Within r2SCAN+U, tenorite (CuO) is found to have a theoretical Kane energy at the minimum direct band gap of 0.01 eV, a theoretical offset of the absorption edge above Eg of 0.86 eV, a birefringence (λ = 589 nm) of 0.968 and an index of refraction n for 589 nm light of 3.12. As measured, it has a size of the birefringence of 0.54 (tenorite, single crystal) and a refractive index of 2.63 (tenorite, at 589 nm, single value given for biaxial crystal).
Within r2SCAN, BaBi2O6 in #162 (gap: HSE06, wavelength: 589, thickness: 500) is found to have a theoretical Kane energy at the minimum direct band gap of 0.06 eV.
Co3(C2O4)(SeO3)2 in #12 (gap: HSE06, wavelength: 193, thickness: 500) was studied in r2SCAN+rVV10, where its theoretical Kane energy at the minimum direct band gap equals 0.06 eV.
AgMgHgAlO4 in P2/m was studied in r2SCAN, where its theoretical Kane energy at the minimum direct band gap equals 0.87 eV.
Mg2Zn3(Br3)2(OH)8 in P-1 was studied in r2SCAN+rVV10, where its theoretical Kane energy at the minimum direct band gap equals 0.00 eV.